Simulation summary

crystal	space group	functional	result
CdZn3S2Te2	P3m1	PBEsol	volume per atom 24.9 Å3/atom
Ba₂PuZrO₆	Fm-3m, no. 225	HSE06	calculated band-gap energy 3.74 eV